First-principles data

Within r2SCAN+rVV10, C15H13Cl4N3Zn (space group Imm2, orthorhombic) is found to have a m*_DOS (electrons) of 1.4 m_0, an effective DOS Nc (T = 300 K) of 4.1e+19 per cm³, an energy of the next conduction band above the lowest one of 0.27 eV, a mh of 1.5 m_0, a hole density-of-states effective mass of 6.5 m_0 and an effective DOS Nv (T = 300 K) of 4.2e+20 per cm³. Within r2SCAN+rVV10, KZnPuTe3 (space group Cmcm) is found to have a m*_DOS (electrons) of 4.9 m_0, an effective DOS Nc (T = 300 K) of 2.7e+20 per cm³, a spacing of the two lowest conduction bands in the spin channel of the CBM of 0.02 eV, an energy separation to the opposite-spin conduction band minimum of 1.09 eV, a mh of 0.50 m_0 and a hole density-of-states effective mass of 0.42 m_0. Y4U2O11 (space group C2) was studied in r2SCAN+U, where its m*_DOS (electrons) equals 11 m_0, its effective DOS Nc (T = 300 K) equals 8.7e+20 per cm³, its spacing of the two lowest conduction bands in the spin channel of the CBM equals 0.06 eV, its energy separation to the opposite-spin conduction band minimum equals 0.48 eV, its mh equals 17 m_0 and its hole density-of-states effective mass equals 7.4 m_0. Within r²SCAN, GaPO2S2 (space group C2) is found to have a m*_DOS (electrons) of 0.74 m_0, an effective DOS Nc (T = 300 K) of 1.6e+19 per cm³, an energy of the next conduction band above the lowest one of 0.92 eV, a mh of 1.4 m_0, a hole density-of-states effective mass of 1.4 m_0 and an effective DOS Nv (T = 300 K) of 4.1e+19 per cm³.